Computed values

1. MoRu₃ (P6̄m2, #187): r2SCAN heat capacity at constant pressure at 300 K 98.0 J/(mol K), specific heat at 300 K 0.246 J/(g K), electrons part of heat capacity 2.8 J/(mol K)
2. Ni₃Al with 2 of 15 Ni atoms replaced by Pt and 2 of 5 Al atoms by Sn: r2SCAN volume change on forming from the elements -9.95 %, heat of formation -0.369 eV/atom, energy above competing phases 0.020 eV/atom
3. NbRhIr₂ (P4/mmm, #123): PBEsol lowest optical phonon at the zone centre (negative if imaginary) 140.8 cm⁻¹, mean linear thermal expansion coefficient at 300 K 6.346 10⁻⁶/K, mean Grüneisen parameter at 300 K 2.275, heat capacity at constant pressure at 300 K 96.80 J/(mol K), entropy at 298.15 K 128.16 J/(mol K)
4. Pd₅Pt₅Cu₂ (C2/m, #12): r2SCAN energy above hull 16 meV/atom, cohesive energy 4.80 eV/atom, states at Fermi level 1.21 per eV per atom, unenhanced Sommerfeld coefficient 34.3 mJ/(mol K²), density 15.55 g/cm³, formation energy with spin-orbit coupling -0.077 eV/atom